With HSE06, we obtain for Cu₄OF₅ (#31) a theoretical band gap of 0.41 eV.

Calculations on C₄H₇I₂NTe₂ (#9) with HSE06 yield a theoretical band gap of 2.74 eV.

With r²SCAN, we obtain for Ho₃Pt (#62) (remark: 4f levels left out) a theoretical band gap of 0.00 eV.

Calculations on RbBa₂Cr₂Cl₁₁ (#139) with HSE06 yield a theoretical band gap of 3.89 eV.

Calculations on potassium tetrasilicate (K₂Si₄O₉) (#2) with HSE06 yield a theoretical band gap of 6.27 eV.

With r²SCAN, we obtain for Ba₂Ag₂Au (#38) a theoretical band gap of 0.00 eV.

Calculations on InGaTe₃ (#194) with GGA-PBEsol yield a theoretical band gap of 0.00 eV.

Calculations on CaBi2O4 (C2/c) with HSE06 yield a theoretical band gap of 3.67 eV.

Calculations on Hf₃ZrSe₈ (#47) with LAK yield a theoretical band gap of 0.00 eV.

With HSE06, we obtain for C₁₈H₁₂Br₂N₂Pd (#2) a theoretical band gap of 2.53 eV.

With OFR2, we obtain for SrMgZn₅ (#119) a theoretical band gap of 0.00 eV.

Calculations on Li₃Nd₂PmSe₆ (#12) with HSE06 (remark: 4f levels left out) yield a theoretical band gap of 2.13 eV.

Calculations on Mg₃Rh₃Sn (#166) with r²SCAN yield a theoretical band gap of 0.00 eV.

With HSE06, we obtain for LaUZn₂Sb₂O₂ (#99) a theoretical band gap of 0.70 eV.

With r²SCAN, we obtain for TiNbAu₄ (#123) a theoretical band gap of 0.00 eV.

Calculations on RbKMg₂BiSb (#38) with HSE06 yield a theoretical band gap of 1.39 eV.